monoclinic Ti2Co3NiSi2Ge2 (space group No. 5)
functional: DFT-PBEsol
volume of the unit cell (Z = 2): 260.3 Å³

monoclinic Ta2S3 (space group No. 11)
functional: DFT-PBEsol
volume of the unit cell (Z = 2): 170.7 Å³

Sc3Fe4Ge4 (space group Immm)
functional: DFT-r2SCAN
volume of the unit cell (Z = 2): 349.8 Å³

trigonal Mg4SiGeO8 (space group No. 156)
functional: DFT-r2SCAN
volume of the unit cell: 149.9 Å³
number of formula units Z: 1

trigonal MgSb2O6 (space group No. 162)
functional: r2SCAN+rVV10
volume of the unit cell: 103.9 Å³
number of formula units Z: 1

tetragonal Y4ZnS3 (space group No. 139)
functional: DFT-r2SCAN
volume of the unit cell (16 atoms): 353.6 Å³

HfSn2S5Se (space group Cm)
functional: r2SCAN+D3(BJ)
volume of the unit cell: 422.3 Å³
number of atoms in the cell: 18

AgCdInSe3 (space group C2221)
functional: DFT-r2SCAN
volume of the unit cell (24 atoms): 679.2 Å³